Au3 Bi2 Sb2 Y3 in I213 by a learned potential, quasi-harmonic to first order, at constant pressure, on a structure that the potential relaxed and DFT didn't → Cp at 300 K (MLIP) 248 J/(mol K)
Bi2 Ir1 in P21/c by PET-OMAD, quasi-harmonic to first order, at constant pressure (on a structure that the potential relaxed and DFT didn't) → Cp at 300 K (MLIP) 74.1 J/(mol K)
B6 Co6 La1 Ni6 in R-3m by a learned potential, quasi-harmonic to first order, at constant pressure, on a structure that the potential relaxed and DFT didn't → Cp at 300 K (MLIP) 391 J/(mol K)
I5 La4 Pb1 in C2/m by PET-MAD, quasi-harmonic to first order, at constant pressure, on a structure that the potential relaxed and DFT didn't → Cp at 300 K (MLIP) 247 J/(mol K)
Hg3 Tb1 in P63/mmc by a learned potential, quasi-harmonic to first order, at constant pressure, on a structure that the potential relaxed and DFT didn't → Cp at 300 K (MLIP) 102.8 J/(mol K)
C5 Ta4 Tb1 in R-3m by PET-OMat, quasi-harmonic to first order, at constant pressure, on a structure that the potential relaxed and DFT didn't → Cp at 300 K (MLIP) 193 J/(mol K)
As1 In1 Ni3 in P-6m2 by a learned potential, quasi-harmonic to first order, at constant pressure, on a structure that the potential relaxed and DFT didn't → Cp at 300 K (MLIP) 121.5 J/(mol K)
Al1 Er1 Mo1 O6 in P312 by PET-OMat, quasi-harmonic to first order, at constant pressure, on a structure that the potential relaxed and DFT didn't → Cp at 300 K (MLIP) 168.3 J/(mol K)
Ni11 P5 in P1 by PET-OMAD, quasi-harmonic to first order, at constant pressure (on a structure that the potential relaxed and DFT didn't) → Cp at 300 K (MLIP) 360 J/(mol K)
B4 Co1 Y1 in Pbam by a learned potential, quasi-harmonic to first order, at constant pressure, on a structure that the potential relaxed and DFT didn't → Cp at 300 K (MLIP) 99.0 J/(mol K)
PrNi2As2 in I4/mmm by a learned potential, quasi-harmonic to first order, at constant pressure, on a structure that the potential relaxed and DFT didn't → Cp at 300 K (MLIP) 121.5 J/(mol K)
La1 P2 Zr1 in R-3m by a learned potential, quasi-harmonic to first order, at constant pressure, on a structure that the potential relaxed and DFT didn't → Cp at 300 K (MLIP) 91.6 J/(mol K)